DFT results

HSE12s gives Mn3IrRhSe8 (Cm) (remark: not the ground state) a net moment of 11.00 μB per formula unit.
DFT (r2SCAN) predicts that RbScO2 (P63/mmc) has a magnetic moment of 0.00 μB/formula unit.
DFT (r2SCAN) gives Cu2SnS4 (R-3m) a magnetic moment per formula unit of 0.00 μB.
PBE+U gives MnFe2B2O6 (Pnnm) a magnetic moment of 0.00 μB/formula unit.
r2SCAN+rVV10 gives Ag3Sn2Si3P6 (I-43m) a net magnetic moment of 0.00 μB/formula unit.
DFT (r2SCAN) gives Hf4Nb3H (I-4m2) a magnetic moment of 0.00 μB/formula unit.
DFT (r2SCAN) gives Ni3ZnGa2 (P-3m1) a total spin moment of 0.00 μB per formula unit.
r2SCAN+rVV10 gives LiAgNpBr6 (P-31c) a total spin moment of 3.00 μB/formula unit.